Computed values

* Bi3AlTe6 in Cmc21, No. 36: r²SCAN+rVV10 V/N 34.2 Å³ per atom
* RbK2BAs2 in C2/c: r²SCAN+rVV10 energy above the hull (EAH) 0.0 meV atom⁻¹, cohesive energy per atom 3.01 eV/atom, theoretical density 2.84 g/cm³
* K2BiSbS4 in P2/m, No. 10: r²SCAN+rVV10 hole effective mass along b 0.99 m₀, hole mass 2° off the a-axis 1.7 m₀, hole effective mass at 2° from the c* axis 27 m₀
* CaMg5 in P6/mmm, No. 191: r²SCAN ρλ along the worst axis 14.9 ×10⁻¹⁶ Ω m²
* BaPd2Se4 in P21/m, No. 11: r²SCAN + spin-orbit coupling VB spin splitting 0.00 meV, linear-in-k valence-band spin-splitting parameter 0.00 eV Å, conduction-band spin splitting 0.00 meV, SOC-induced spin-splitting parameter α (conduction band) 0.00 eV Å
* Ag5Cu in P4/mmm, No. 123: WC D(E) averaged from about 0.2 eV below to about 0.2 eV above E_F 0.282 states/eV per atom
* Li2CuIn in F-43m: GGA-PBEsol V/N 15.2 Å³ per atom
* CaPt6Al12 in R-3m, No. 166: r²SCAN (remark: metallic, and in good metals electrons carry most of the heat) K/G 1.82, longitudinal sound velocity 5.25 km/s, shear-wave speed c_s 2.96 km/s, average speed of sound 3.29 km/s, T_Debye 381 K, κ_min 0.94 W/(m K)
* Nb2V5Mo4 in P-1, No. 2: r²SCAN reflection dip wavelength λ_dip 410 nm, R_min at the reflectivity dip 55 %
* Fe21O23 in P1, No. 1: r²SCAN+U V/N 10.4 Å³ per atom
* geikielite (MgTiO3) in R-3, (10-14) surface: r²SCAN surface ionization potential 7.20 eV
* rhombohedral ScBO3(10-14)/tetragonal TeO2(100) heterostructure: r²SCAN+rVV10 with HSE06 band edges VBM of ScBO3 relative to TeO2 -0.487 eV, CBM of ScBO3 relative to TeO2 1.71 eV
* strontium hexaaluminate (SrAl12O19) in P63mc, No. 186: r²SCAN bulk modulus 206 GPa
* K2Pa2PuSe6 in C2/m, No. 12: r²SCAN+rVV10 Drude plasma energy ħΩ_p 0.33 eV, RMS Fermi velocity 0.70 ×10⁵ m/s, λ × ρ_0 335 ×10⁻¹⁶ Ω m², lowest plasma frequency ω_p 0.16 eV, maximum Drude plasma frequency 0.45 eV, resistivity–mean free path product along the best axis 182 ×10⁻¹⁶ Ω m²
* Ce4PuS10 in I4/m, No. 87: r²SCAN largest on-site spin moment (sphere-integrated) 4.10 Bohr magnetons
* ScHfPTe in R3m, No. 160: r²SCAN shortest Hf–P bond length 2.56 Å, shortest Sc–P bond length 2.61 Å, shortest Hf–Te bond length 2.96 Å